Calculations on BaBiO<sub>3</sub> in R3 with r2SCAN, with faces that a learned potential relaxed and DFT didn't yield a formation energy of a 5 nm nanoparticle from MLIP-relaxed slabs (no DFT relaxation) of -1.804 eV/atom.
With r2SCAN, with faces that a learned potential relaxed and DFT didn't, we obtain for Pd<sub>5</sub>ZnI in P4/mmm (face: (0 0 1)) a formation energy of a 5 nm nanoparticle from MLIP-relaxed slabs (no DFT relaxation) of -0.006 eV/atom.